DFT results

Crystal	Symmetry	Theory	Result
alpha-thorium dicarbide	-	B3LYP	conventional cell volume 194.2 Å³; number of atoms in the cell 12
PtSeS	P2/m, no. 10	rev-vdW-DF2	volume of the conventional unit cell 251.5 Å³; number of formula units Z 4
Mg3Hg2ZnSe6	P3m1, no. 156	rVV10+SOC	cell volume V 331.3 Å³; number of atoms in the cell 12; volume per atom 27.61 Å³
Ag3Te	Pm-3m	HSE	unit cell volume (4 atoms) 80.63 Å³
AgInSnS4	I-4, no. 82	r2SCAN+rVV10	unit cell volume (Z = 2) 354.5 Å³
CrFeNi6	P4/mmm, no. 123	r²SCAN	cell volume V 87.92 Å³; number of formula units Z 1
Zr5CuBi3	P63/mcm	r²SCAN	conventional cell volume (18 atoms) 394.0 Å³
LiAl(CN2)2	P42/nnm, no. 134	B3LYP	conventional cell volume 207.5 Å³; number of atoms in the cell 16; volume per atom 12.97 Å³